At the r2SCAN with HSE06 band edges level, an interstitial H atom (H_i) in CdGaAsS in R3m (in the growth environment that most promotes this defect) shows an energy of formation for net charge +1 with the electron chemical potential at the VBM of 0.79 eV and an energy of formation for net charge -1 with the electron chemical potential at the VBM of 3.34 eV.

At the DFT (r2SCAN) level, Pd4Zn3In in R-3m shows an unscreened Drude plasma energy of 7.16 eV, a lowest principal unscreened plasma frequency of 7.06 eV, an energy of the lowest plasmon mode of 11.68 eV, a −ε1/ε2 at 633 nm of 1.4, a solar-weighted absorptance of an optically thick sample of 27 % and a luminous transmittance of a 10 nm thick film of 50 %.

At the r2SCAN with HSE06 band edges level, an interstitial H atom (H_i) in delafossite YCuO2 in R-3m shows a number of unpaired electrons (q = +1) of 0.00, a number of unpaired electrons (q = 0) of 1 and a number of unpaired electrons (q = -1) of 0.00.

According to DFT (r2SCAN), La8Pd4O21 in P63cm has a lanthanum 5d density of states at the Fermi energy per eV per lanthanum atom of 0.060, a lanthanum 4f density of states at the Fermi energy per eV per lanthanum atom of 0.038, a palladium 4d density of states at the Fermi energy per eV per palladium atom of 1.18 and an oxygen 2p density of states at the Fermi energy per eV per oxygen atom of 0.61.

According to DFT (r2SCAN), Sc4N2O3 in C2/m has a crystal density of 3.808 g cm⁻³, an average distance from each atom to its closest neighbor of 2.073 Å, an a of 10.38 Å, a unit-cell edge length b of 3.153 Å, a lattice parameter c of 8.040 Å and an interaxial angle β in the conventional cell of 122.0 °.

At the r2SCAN+rVV10 level, half-Heusler NbFeSb(110) deposited on cubic BeS(110) shows an ideal work of separation of 1.10 J/m2, a minimum interfacial distance of 2.31 Å and a dipole-induced potential shift at the interface of -0.64 eV.

At the r2SCAN+U+rVV10 level, MnWO4 in P2/c shows a calculated band gap Eg of 2.50 eV.

According to r2SCAN+SOC, Nb6FeCu in I4/mmm has a magnetocrystalline anisotropy constant of 0.33 MJ/m³ and a magnetocrystalline anisotropy energy of 0.27 meV per magnetic atom.

At the DFT (r2SCAN) level, La8GeAs3Se4 in R-3m shows an unscreened plasma frequency of 3.7 eV, an rms Fermi velocity of 0.68 ×10⁶ m/s, an electron–phonon coupling-weighted log-average phonon energy ħω_log of 15 meV, an Allen–Dynes root-mean-square phonon frequency ω2 of 16 meV, a λ⟨ω²⟩ of 58 meV² and a phonon energy at which the cumulative electron-phonon coupling λ(ω) reaches half its total of 16 meV.

At the DFT (r2SCAN) level, SrPt5Si2 in Immm shows a bulk modulus B of 162 GPa.

At the DFT (r2SCAN) level, A15 Ti3Ir (110) (top layer half a layer of Ti, then Ti and Ir) shows a work function Φ of 3.34 eV.

At the DFT (PBEsol) level, ScHfZr3 in Cm (+1.6% biaxial strain in the (001) plane) (remark: without LO-TO splitting) shows an ω_max(Γ) of 193 cm-1.

At the hybrid DFT (HSE06) level, TiNbMoCu in F-43m (-0.5% isotropic strain within the (001) plane) shows a lowest zone-centre optic mode frequency (negative when imaginary) of 174.6 cm-1.

According to DFT (r2SCAN), BaRh3Si2 in P6/mmm has a principal component of the electric field gradient at the barium site of 23.2 ×10²¹ V/m², an EFG asymmetry (Ba) of 0.00, a magnitude of e²qQ/h at the Ba site of 133 MHz, a highest Ba NQR frequency of 66.3 MHz, a principal component of the electric field gradient at the rhodium site of 2.43 ×10²¹ V/m² and an EFG asymmetry (Rh) of 0.20.

At the hybrid DFT (HSE06) level, Tl2CeScTe4 in P2/m shows a calculated band gap Eg of 0.76 eV.

At the hybrid DFT (HSE06) level, Ba4LuYGa2O10 in P-1 shows a calculated band gap Eg of 5.01 eV.